DFT results

r²SCAN run on Zr-Ga-Al compound ZrGa2Al3 (No. 15) (remark: elastically unstable) finished: single-crystal elastic constant C11 = 220 GPa, single-crystal elastic constant C12 = 52.4 GPa, single-crystal elastic constant C13 = 57.4 GPa, single-crystal elastic constant C22 = 171 GPa, single-crystal elastic constant C23 = 51.2 GPa, single-crystal elastic constant C33 = 185 GPa
r²SCAN run on thulium osmium boride (TmOsB4) (No. 55) finished: single-crystal elastic constant C44 = 173 GPa, single-crystal elastic constant C55 = 186 GPa, single-crystal elastic constant C66 = 236 GPa